{"formula": "tin disulfide", "sg": "I-42d", "xc": "r2SCAN+rVV10", "field gradient Vzz (Sn) [×10²¹ V/m²]": 1.02, "field gradient's asymmetry (Sn)": 0.00, "field gradient Vzz (S) [×10²¹ V/m²]": -17.3, "field gradient's asymmetry (S)": 0.46, "quadrupole coupling size (S) [MHz]": 29.0, "highest NQR line (S) [MHz]": 15.0}